[r²SCAN] MgAg6Zn2 [C2/c]: product of resistivity and electron mean free path along the least favourable axis = 12.9 ×10⁻¹⁶ Ω m²
[r²SCAN] HfSbAs [P4/nmm]: product of resistivity and electron mean free path along the least favourable axis = 47.1 ×10⁻¹⁶ Ω m²
[r²SCAN] Co2BaP2 [I4/mmm]: product of resistivity and electron mean free path along the least favourable axis = 41.7 ×10⁻¹⁶ Ω m², current spin polarization = 38 %
[r²SCAN] Y3IrAg2In3 [P-62m]: product of resistivity and electron mean free path along the least favourable axis = 32.1 ×10⁻¹⁶ Ω m²
[r²SCAN] MnPd3 [I4/mmm]: product of resistivity and electron mean free path along the least favourable axis = 14.9 ×10⁻¹⁶ Ω m²
[r²SCAN] orthorhombic NiTiSi [Pnma]: product of resistivity and electron mean free path along the least favourable axis = 144 ×10⁻¹⁶ Ω m²
[r²SCAN] Co3In2S2 [R-3m]: product of resistivity and electron mean free path along the least favourable axis = 401 ×10⁻¹⁶ Ω m²
[r²SCAN] Cd4Ca [Immm]: product of resistivity and electron mean free path along the least favourable axis = 20.1 ×10⁻¹⁶ Ω m²
[r²SCAN] Ag6Mg5Ca [Immm]: product of resistivity and electron mean free path along the least favourable axis = 15.3 ×10⁻¹⁶ Ω m²
[r²SCAN] BiGa2Sr6 [Immm]: product of resistivity and electron mean free path along the least favourable axis = 97.0 ×10⁻¹⁶ Ω m², current spin polarization = 20 %
[r²SCAN] GaFe8Zr3 [R3m]: product of resistivity and electron mean free path along the least favourable axis = 24.2 ×10⁻¹⁶ Ω m², current spin polarization = 42 %
[r²SCAN] Pt4CaSi2 [P42/mnm]: product of resistivity and electron mean free path along the least favourable axis = 23.1 ×10⁻¹⁶ Ω m²
[r²SCAN] Pt3FeV [C2/c]: product of resistivity and electron mean free path along the least favourable axis = 15.9 ×10⁻¹⁶ Ω m², current spin polarization = 2 %
[r²SCAN] SnRh8 [I4/mmm]: product of resistivity and electron mean free path along the least favourable axis = 8.74 ×10⁻¹⁶ Ω m², current spin polarization = 34 %
[r²SCAN] Zn3CuMg2 [R-3m]: product of resistivity and electron mean free path along the least favourable axis = 13.2 ×10⁻¹⁶ Ω m²
[r²SCAN] NbAu2Zn [P4/mmm]: product of resistivity and electron mean free path along the least favourable axis = 12.1 ×10⁻¹⁶ Ω m²